Pd7Ag6 [No. 166]
functional: TM
density of states within about 0.4 eV of the Fermi energy: 0.605 states/eV per atom

spinel CoCr2O4 [No. 227]
functional: r2SCAN+U
K/μ: 2.40
speed of sound (longitudinal): 7.72 km/s
transverse acoustic velocity: 3.99 km/s
average speed of sound: 4.47 km/s
Debye temperature θD: 610 K
theoretical minimum κL: 1.8 W m-1 K-1

Ni3Cu [No. 139]
functional: r2SCAN meta-GGA
electric field gradient Vzz at Cu: 0.14 ×10²¹ V/m²
copper electric field gradient (EFG) asymmetry parameter: 0.00
Cu quadrupolar coupling constant CQ (absolute value): 0.755 MHz
highest Cu NQR frequency: 0.377 MHz

WC-type ZrTe
functional: DFT (PBEsol)
E_form: -0.99 eV per atom

hexagonal GdH3 [No. 165]
functional: r2SCAN meta-GGA
paramagnetic Curie temperature θp: -13 K
experiment: Curie-Weiss temperature -3 K (polycrystal, inverse susceptibility)

Co18Ge17B [No. 44]
functional: r2SCAN meta-GGA
E_form: -0.02 eV per atom

In2GaTeSe2, sheet
functional: DFT-LDA
computed maximum bandgap in the neighbourhood of the Fermi energy: 1.228 eV
computed energy gap between occupied and unoccupied states: 1.228 eV

glassy TiO2-Ta2O5-Nb2O5-TeO2 (23.8 mol% TeO2, 14.9 mol% Ta2O5 and 4.2 mol% Nb2O5, balance TiO2)
functional: r2SCAN+rVV10
remark: a learned potential made the glass
mean Z*_Nb: 6.34 e
mean Z*_O: -2.53 e
mean Z*_Ta: 6.50 e
mean Z*_Te: 4.49 e
mean Z*_Ti: 5.25 e